When Sc2Pt2In (P4/mbm) is calculated with r2SCAN, the unit cell volume is 190.3 Å³ and the number of atoms in the cell is 10.
When monoclinic HfO2 (P21/c) is calculated with r2SCAN, the unit cell volume is 138.4 Å³, the number of atoms in the cell is 12 and the volume per atom is 11.53 Å³.
When In3Ir2Sc3 (P-62m, No. 189) is calculated with r2SCAN, the unit cell volume is 158.0 Å³ and the number of atoms in the cell is 8.
When BGa2P3 (Cmc21, No. 36) is calculated with PBEsol, the unit cell volume is 402.1 Å³, the number of atoms in the cell is 24 and the volume per atom is 16.75 Å³.